DFT results

Q: What does PBE+D3(BJ) give for ordered W0.5Mo0.5S2 (Pmmn)?
A: The cell volume V is 208.2 Å³ and the number of atoms in the cell is 12.

Q: What does OFR2 give for CrTi2H2 (I4/mmm)?
A: The unit cell volume is 97.03 Å³ and the number of atoms in the cell is 10.

Q: What does r2SCAN+rVV10 give for PtCaSr3 (C2/c)?
A: The volume of the unit cell is 1702 Å³ and the number of atoms in the cell is 40.

Task: estimate the HISS+SOC result for Mo6PtGa (Pm-3).
Answer: conventional cell volume (8 atoms) 119.5 Å³ and volume per atom 14.93 Å³

Q: What does MACE-MPA-0 (machine-learned potential) give for MgCdZn3O5 (Cm)?
A: The unit cell volume is 263.1 Å³ and the number of atoms in the cell is 20.

Q: What does DFT-PBEsol give for CrSrO4 (I41/amd)?
A: The unit cell volume (Z = 4) is 367.0 Å³.

Q: What does BEEF-vdW give for HfW2C3 (P-3m1)?
A: The conventional cell volume (6 atoms) is 66.41 Å³.

Task: estimate the DFT-r2SCAN result for AlGaP2 (P-4m2).
Answer: cell volume 82.33 Å³, number of formula units Z 1 and volume per atom 20.58 Å³

Task: estimate the DFT-PBEsol result for Y2SiS (R-3m).
Answer: conventional cell volume (hexagonal axes) 267.3 Å³, number of formula units Z 3 and volume per atom 22.27 Å³

Q: What does DFT-PBEsol give for CSi5 (P-6m2)?
A: The cell volume (12 atoms) is 198.1 Å³.

Q: What does DFT-r2SCAN give for Mg2Pd2Zn3 (C2/m)?
A: The unit cell volume is 226.9 Å³ and the number of atoms in the cell is 14.

Task: estimate the DFT-r2SCAN result for antifluorite Na2Se.
Answer: unit cell volume 311.4 Å³ and number of formula units Z 4